1. CuC₆N₂H₄SCl [Ima2]: r2SCAN+rVV10 stacking period per layer in the parent crystal 7.73 Å, closest interlayer contact distance 2.91 Å